Calculations on triclinic Cu$_2$AlGaSSe$_3$ [P1, #1] with PBEsol yield a m$_e$* of 0.10 m₀. Calculations on trigonal CdV$_2$O$_6$ [P$\bar{3}$1m, #162] with r²SCAN (remark: doubtful) yield a m$_e$* of 3.91 m₀.